| Formula | Space group | System | Theory | Remark | Result |
|---|---|---|---|---|---|
| Ca₂NbO₃ | C2/m | - | DFT (PBEsol) | doubtful: a missing or small moment may come from starting with too little spin, or none | DOS near E_F (about ±0.4 eV) 0.251 states/eV per atom |
| LaMgCuP₂ | P3m1 | calculated at 300 K | DFT (r2SCAN) | - | 3rd-order/2nd-order force ratio in percent for thermal displacements with classical statistics 19; four-phonon percentage of the total scattering rate of heat-carrying phonons 27; tunnelling contribution as a percentage of thermal conductivity 5 |
| ordered SnSe₁.₅Te₀.₅ | Pmn2₁ | ultrathin sheet, 2-layer stack | rVV10 | - | cleaving energy 0.4 J m⁻² |
| Ti₂Al₀.₇₅Sn₀.₂₅C | P6₃/mmc | random mixed crystal | DFT (r2SCAN) | - | ⟨d_NN(Ti–Al)⟩ 2.90 Å; ⟨d_NN(Ti–Sn)⟩ 2.92 Å; mean separation between nearest-neighbor aluminum atoms 3.04 Å; ⟨d_NN(Al–Sn)⟩ 3.11 Å; mean separation between nearest-neighbor tin atoms 3.20 Å |